Computed values

crystal  symmetry  theory  remark  result
Cu$_{3}$Co$_{9}$O$_{16}$  #21  r²SCAN+U  -  largest atomic magnetic moment 2.45 Bohr magnetons; saturation magnetization 0.00 T; energy gain of the FM state over the most stable alternative spin configuration -9 meV per magnetic atom
CuPd(NO$_{3}$)$_{4}$  #4  r²SCAN+U+rVV10  the magnetic order is undecided  largest atomic magnetic moment 0.71 Bohr magnetons; saturation magnetization 0.05 T; energy gain of the FM state over the most stable alternative spin configuration 0.0 meV per magnetic atom
Mn4Fe4F25  P1  r²SCAN+U  -  largest atomic magnetic moment 4.08 Bohr magnetons; saturation magnetization 0.46 T; energy gain of the FM state over the most stable alternative spin configuration -54 meV per magnetic atom
TiMoBe$_{4}$  #194  r2SCAN  the magnetic order is undecided  largest atomic magnetic moment 0.41 Bohr magnetons; saturation magnetization 0.00 T; unsigned degree of spin polarisation at E$_{F}$ 0.00 %; energy gain of the FM state over the most stable alternative spin configuration -2 meV per magnetic atom
Ni20Cd9  P321  r2SCAN  the magnetic order is undecided  largest atomic magnetic moment 0.83 Bohr magnetons; saturation magnetization 0.41 T; unsigned degree of spin polarisation at E$_{F}$ 64 %; energy gain of the FM state over the most stable alternative spin configuration 0.0 meV per magnetic atom
W$_{2}$MoO$_{7}$  #1  r²SCAN+U+rVV10  -  largest atomic magnetic moment 1.70 Bohr magnetons; saturation magnetization 0.25 T
Fe$_{2}$AlCrO$_{6}$  #33  r²SCAN+U  -  largest atomic magnetic moment 3.85 Bohr magnetons; saturation magnetization 0.00 T; energy gain of the FM state over the most stable alternative spin configuration -144 meV per magnetic atom
Sr$_{7}$Cu$_{8}$MgO$_{16}$  #12  r²SCAN+U  -  largest atomic magnetic moment 0.54 Bohr magnetons; saturation magnetization 0.00 T